DFT results

* (11-20)-oriented Al3 Co2 Ni1 surface (P-3m1): r2SCAN (remark: on (11−20), nearest to Co) DFT-r2SCAN energy of side-by-side CH4 dissociation products 0.26 eV